- KBPO4F (Cc): DFT-r2SCAN O 2p orbital occupancy per atom 5.0, mean energy of the filled oxygen 2p states measured from the valence band edge -2.66 eV, F 2p orbital occupancy per atom 5.6, mean energy of the filled fluorine 2p states measured from the valence band edge -3.67 eV
- C₁₁H₉N₅O₈ (Cc): r²SCAN+rVV10 N 2p orbital occupancy per atom 2.6, mean energy of the filled nitrogen 2p states measured from the valence band edge -7.23 eV
- Ir₂MgZn₆ (R3̄m): DFT-r2SCAN Ir 5d orbital occupancy per atom 8.6, barycentre of the filled part of the Ir 5d band referenced to the Fermi energy -2.75 eV, Zn 3d orbital occupancy per atom 10, barycentre of the filled part of the Zn 3d band referenced to the Fermi energy -7.85 eV
- Ge₃La₃Pd₂ (Cmcm): DFT-r2SCAN Ge 4s orbital occupancy per atom 1.4, barycentre of the filled part of the Ge 4s band referenced to the Fermi energy -8.28 eV, Ge 4p orbital occupancy per atom 3.0, barycentre of the filled part of the Ge 4p band referenced to the Fermi energy -2.10 eV
- InLa₃Mg₃Pd₂ (P6̄2m): DFT-r2SCAN La 5d orbital occupancy per atom 2.3, barycentre of the filled part of the La 5d band referenced to the Fermi energy -1.85 eV, La 4f orbital occupancy per atom 0.2, barycentre of the filled part of the La 4f band referenced to the Fermi energy -1.52 eV, Pd 4d orbital occupancy per atom 9.3, barycentre of the filled part of the Pd 4d band referenced to the Fermi energy -3.23 eV
- ordered Ba₀.₅Sr₀.₅Sn₃ (R3̄m): DFT-r2SCAN Ba 5p orbital occupancy per atom 6.0, barycentre of the filled part of the Ba 5p band referenced to the Fermi energy -13.80 eV, Sn 5s orbital occupancy per atom 1.7, barycentre of the filled part of the Sn 5s band referenced to the Fermi energy -6.88 eV, Sn 5p orbital occupancy per atom 2.7, barycentre of the filled part of the Sn 5p band referenced to the Fermi energy -2.65 eV
- C10H8N12O2Zn2 (C2/c): r²SCAN+rVV10 Zn 3d orbital occupancy per atom 9.9, mean energy of the filled zinc 3d states measured from the valence band edge -5.49 eV, C 2p orbital occupancy per atom 2.5, mean energy of the filled carbon 2p states measured from the valence band edge -5.63 eV, O 2p orbital occupancy per atom 4.9, mean energy of the filled oxygen 2p states measured from the valence band edge -3.92 eV
- Ga₂Sc₃Y (Immm): DFT-r2SCAN Y 4d orbital occupancy per atom 2.1, barycentre of the filled part of the Y 4d band referenced to the Fermi energy -1.60 eV, Sc 3d orbital occupancy per atom 1.7, barycentre of the filled part of the Sc 3d band referenced to the Fermi energy -1.17 eV, Ga 4s orbital occupancy per atom 1.2, barycentre of the filled part of the Ga 4s band referenced to the Fermi energy -6.38 eV